crystal; space group; system; theory; remark; electron effective mass [m_0]
C2H6Se6; P2_1/c; -; vdW-DF3-opt2; -; 1.66
C11H9F2NO2; P-1; -; r²SCAN+rVV10; -; 14.00
C16H22O8; P-1; at 1 GPa; DFT (r2SCAN); doubtful; 8.87
Sn2SCl2; P2_1/m; -; r²SCAN+rVV10; -; 0.62
CsNaI2O6; Pm; -; LMBJ; -; 0.69
Ca2MnTiO6; I4/m; -; r²SCAN+U; -; 0.52
CuFe5O8; F-43m; -; r²SCAN+U; -; 1.90
BaPb2Br6; P-31m; -; r²SCAN+rVV10; -; 0.60
BaSrCdSb2; Cmc2_1; -; DFT-PBEsol; -; 0.25
Mn3GeS7; P1; -; r²SCAN+rVV10; -; 0.86
CsZnScF6; P312; -; DFT (r2SCAN); -; 0.71
MgCu2GeTe3Se; Cm; -; DFT (r2SCAN); doubtful; 0.30